Calculations on NiRh2S4 (Imma) with r²SCAN yield a spectral reflectance R(λ) at 450 nm of 44 %, a spectral reflectance R(λ) at 550 nm of 46 %, a spectral reflectance R(λ) at 633 nm of 47 % and a spectral reflectance R(λ) at 650 nm of 47 %.

With r²SCAN, we obtain for D023 MnPd3 (I4/mmm) a spectral reflectance R(λ) at 450 nm of 57 %, a spectral reflectance R(λ) at 550 nm of 58 %, a spectral reflectance R(λ) at 633 nm of 59 % and a spectral reflectance R(λ) at 650 nm of 60 %.

With r²SCAN, we obtain for Ti4MnRh (P4/mmm) a spectral reflectance R(λ) at 450 nm of 52 %, a spectral reflectance R(λ) at 550 nm of 57 %, a spectral reflectance R(λ) at 633 nm of 59 % and a spectral reflectance R(λ) at 650 nm of 59 %.

With r²SCAN+rVV10, we obtain for La6CSe5 (C2/m) a spectral reflectance R(λ) at 450 nm of 17 %, a spectral reflectance R(λ) at 550 nm of 15 %, a spectral reflectance R(λ) at 633 nm of 17 % and a spectral reflectance R(λ) at 650 nm of 16 %.

With r²SCAN, we obtain for ScHf2Ti3 (P-62m) a spectral reflectance R(λ) at 450 nm of 58 %, a spectral reflectance R(λ) at 550 nm of 60 %, a spectral reflectance R(λ) at 633 nm of 60 % and a spectral reflectance R(λ) at 650 nm of 59 %.

Calculations on PdPt3Au (C2/m) with r²SCAN yield a spectral reflectance R(λ) at 450 nm of 68 %, a spectral reflectance R(λ) at 550 nm of 75 %, a spectral reflectance R(λ) at 633 nm of 79 % and a spectral reflectance R(λ) at 650 nm of 80 %.

With r²SCAN, we obtain for Ti2C (Fd-3m) a spectral reflectance R(λ) at 450 nm of 34 %, a spectral reflectance R(λ) at 550 nm of 51 %, a spectral reflectance R(λ) at 633 nm of 57 % and a spectral reflectance R(λ) at 650 nm of 57 %.

Calculations on Sc4NiRu2Sn (R-3m) with r²SCAN yield a spectral reflectance R(λ) at 450 nm of 43 %, a spectral reflectance R(λ) at 550 nm of 38 %, a spectral reflectance R(λ) at 633 nm of 41 % and a spectral reflectance R(λ) at 650 nm of 42 %.